{"compound": "BaS3", "space_group": "Aea2", "system": "(100) surface, 10.3 Å film", "method": "r2SCAN meta-GGA", "CBM depth below vacuum [eV]": 3.04}
{"compound": "NaAuS4O14", "space_group": "P21/c", "system": "(001) surface, ending in O over O, S, O, O and O, from the bulk band edges", "method": "r2SCAN meta-GGA", "CBM depth below vacuum [eV]": 6.82}
{"compound": "matsubaraite (Sr4Ti5Si4O22)", "space_group": "C2/m", "system": "(001) face, terminated by 2 O over Sr2Si, from the bulk band edges", "method": "HSE06 hybrid DFT", "CBM depth below vacuum [eV]": 3.42}
{"compound": "(010)-oriented RhPS surface", "space_group": "Pca2_1", "system": "terminated by S over Rh, from the bulk band edges", "method": "r2SCAN meta-GGA", "CBM depth below vacuum [eV]": 4.18}
{"compound": "zinc-blende InAs", "space_group": "F-43m", "system": "(110) surface, ending in InAs over InAs, from the bulk band edges", "method": "r2SCAN+rVV10", "CBM depth below vacuum [eV]": 4.95, "measured": "surface electron affinity = 4.9 eV (single crystal, (110) face, photoelectric threshold minus gap)"}
{"compound": "(010)-oriented CaBiO3 surface", "space_group": "P2_1/c", "system": "6.0 Å film", "method": "HSE06 hybrid DFT", "CBM depth below vacuum [eV]": 3.98}
{"compound": "(010)-oriented La3InO6 surface", "space_group": "Cmc2_1", "system": "terminated by 2 O over O and 3 La, from the bulk band edges", "method": "r2SCAN meta-GGA", "CBM depth below vacuum [eV]": 2.85}
{"compound": "(010)-oriented Pb4SnSe2Te3 surface", "space_group": "Imm2", "system": "12.6 Å film", "method": "r2SCAN meta-GGA", "CBM depth below vacuum [eV]": 3.31}